Within r2SCAN with HSE06 band edges, the interface between Sn3Al and a-HfO2 (remark: a learned potential made the glass; doubtful) is found to have a p-type SBH of 4.051 eV.

Within r2SCAN with HSE06 band edges, the interface between crystalline Mo3AlN4 and a-HfSiO4, with 4.5 interfacial O atoms per nm² (remark: a learned potential made the glass; doubtful) is found to have a p-type SBH of 3.594 eV.

Within r2SCAN with HSE06 band edges, the interface between Y3Ta and a-ZrO2 (remark: a learned potential made the glass; doubtful) is found to have a p-type SBH of 4.359 eV.

Within r2SCAN with HSE06 band edges, the interface between crystalline Hf3WN4 and a-ZrO2, with 4.5 interfacial O atoms per nm² (remark: a learned potential made the glass; doubtful) is found to have a p-type SBH of 3.828 eV.

Within r2SCAN with HSE06 band edges, the interface between crystalline TiW and a-Al2O3 (remark: a learned potential made the glass; doubtful) is found to have a p-type SBH of 3.93 eV.

Within r2SCAN with HSE06 band edges, the interface between Lu3Au and a-HfO2 (remark: a learned potential made the glass; doubtful) is found to have a p-type SBH of 4.55 eV.

Within r2SCAN with HSE06 band edges, the interface between CaZr and a-ZrO2 (remark: a learned potential made the glass; doubtful) is found to have a p-type SBH of 4.318 eV.

Within r2SCAN with hybrid band edges, the a-Nb0.6Sc0.4O2.1–4H-SiC interface (remark: a learned potential made the glass) is found to have a valence band discontinuity (hole barrier) of 2.37 eV.